Simulation summary

According to Boltzmann equation in r2SCAN+U, monoclinic In2O7V2 (C2/m) (remark: without scattering by spins) has a lattice thermal conductivity anisotropy κ_max/κ_min at 300 K (r2SCAN+U, BTE) of 1.08, a minimum over directions of the lattice thermal conductivity κl at 300 K from Boltzmann transport using r2SCAN with a Hubbard U correction of 4.35 W/m·K and an average lattice thermal conductivity at 300 K (r2SCAN+U) of 4.49 W/m·K.
At the Boltzmann equation in r2SCAN+U level, monoclinic O9Ti3V2 (C2/c) (remark: without scattering by spins) shows a lattice thermal conductivity anisotropy κ_max/κ_min at 300 K (r2SCAN+U, BTE) of 1.08, a minimum over directions of the lattice thermal conductivity κl at 300 K from Boltzmann transport using r2SCAN with a Hubbard U correction of 6.43 W/m·K, a κl,avg (300 K, phonon BTE, r2SCAN+U) of 6.65 W/m·K and an average lattice thermal conductivity at 300 K for a grain size of 50 nm (r2SCAN+U) of 4.0 W/m·K.
At the Boltzmann equation in r2SCAN+U level, rhombohedral B2CoO6Sn (R-3) (remark: without scattering by spins) shows a lattice thermal conductivity anisotropy κ_max/κ_min at 300 K (r2SCAN+U, BTE) of 1.31, a minimum over directions of the lattice thermal conductivity κl at 300 K from Boltzmann transport using r2SCAN with a Hubbard U correction of 12.53 W/m·K and an average lattice thermal conductivity at 300 K (r2SCAN+U) of 15.1 W/m·K.